Simulation summary

MgMnWBr7 (P2) was studied in r²SCAN+U+rVV10, where its cell volume V equals 633.4 Å³, its number of formula units Z equals 2 and its volume per atom equals 31.67 Å³.